Simulation summary

When AlCuSe<sub>4</sub>Sn (I-4) (under biaxial strain of +1% in the (001) plane) is calculated with PET-OMAD-S (machine-learned potential), the minimum optical phonon frequency ω<sub>min</sub> at the Γ point (imaginary modes negative) is 58.84 cm-1.